PuHgTlCl6 (space group P-31c, trigonal) / r²SCAN+U / site moments (Pu): 4.72 μB
Nb4U4Cs2O23 (space group Cm, monoclinic) / r2SCAN / electrons per atom (filled shells, Cs 5p): 6.0 / band centre from the valence band top (filled shells, Cs 5p): -6.22 eV / electrons per atom (filled shells, U 6d): 1.6 / band centre from the valence band top (filled shells, U 6d): -3.31 eV / electrons per atom (filled shells, U 5f): 2.6 / band centre from the valence band top (filled shells, U 5f): -1.83 eV